Computed values

LiMgGa [Pnma] by DFT-r2SCAN => unit-cell volume 209.6 Å³, number of formula units Z 4
Cs₂Ca₂HfNb₂O₁₀ [P2₁/c] by DFT-r2SCAN => cell volume V (Z = 2) 512.4 Å³